First-principles data

Ta2Ca2O7 (space group Fd-3m, no. 227) | r2SCAN with the gap of HSE06, with independent particles | extinction coefficient k of the film at 532 nm 0.00 | Re(ñ) of the film at 532 nm 2.09